DFT results

crystal  symmetry  theory  remark  result
orthorhombic RuRhCo  Pmm2  DFT-LDA  another spin order may be lower  total magnetic moment 1.51 μB/formula unit
tetragonal ScFe4As2  P42/mnm  r2SCAN meta-GGA  -  magnetic moment per formula unit 10.44 μB
monoclinic Ga8Te12Se3  C2/c  r²SCAN+rVV10  -  total magnetic moment per formula unit 0.00 μB
rhombohedral KSmSe2  R-3m  v2-sregTM  other calculations of this phase find no net moment  magnetic moment 5.0 μB/formula unit
monoclinic NiMnSnS4  P2/m  r2SCAN meta-GGA  the magnetic order is undecided  total spin moment per formula unit 3.00 μB
tetragonal La2MgAs2  P4/mbm  r2SCAN meta-GGA  -  magnetic moment 0.00 μB/formula unit
Sr15Fe2Ti8O35  C2/c  r2SCAN meta-GGA  the magnetic order is undecided  total spin moment 8.00 μB/formula unit
trigonal Bi2Se3  P-3c1  vdW-DF3-opt2  -  net magnetic moment 0.00 μB/formula unit